According to r2SCAN and r2SCAN+rVV10, Ba4BiSbO (I4mm) has a high-frequency relative permittivity of 8.36, an ε_0 − ε_∞ of 13.2, an index of refraction (n) of 2.89, a birefringence Δn of 0.093, a below-gap reflectance of 0.236 and an electronic polarizability volume of 43.5 Å³ per formula unit.
At the LDA level, YTi2Mn3 (#123) shows a net spin moment of 0.54 μB/atom.
At the r2SCAN level, rhombohedral sodium niobium oxide (#161) (at 600 K) shows a lattice heat conductivity of 2.3 W/mK, a lattice thermal conductivity κ_pure of isotopically pure material of 2.3 W/mK, a lattice thermal conductivity at a crystallite size of 100 nm of 2.2 W/mK, a lattice contribution to the thermal diffusivity of 0.71 mm²/s, a constant-volume volumetric heat capacity ρc_v of 3.23 MJ/(m³ K) and a mode-heat-capacity-weighted average anharmonic linewidth as a percentage of frequency of 7.7.
At the r2SCAN+U level, CeFeInCl6 (#102) shows an energy of the lowest non-altermagnetic order relative to the lowest altermagnetic order of -0.3 meV per magnetic atom.
At the r2SCAN+rVV10 level, C10H14O3 (#4) shows an electron effective mass along b of 7.3 mₑ and a conduction-band effective mass along c of 9.3 mₑ.
According to r2SCAN, Cu2MgInS4 (I-42m) has a bulk modulus of 70.1 GPa.
At the r2SCAN level, Co3Ni on amorphous Al2O3 (remark: a learned potential made the glass; this method failed a lab check: effective work function on HfO₂) shows an effective work function (EWF) of 4.44 eV.
According to HSE06, VCrPt6 (#123) has a formation energy of -0.53 eV/atom.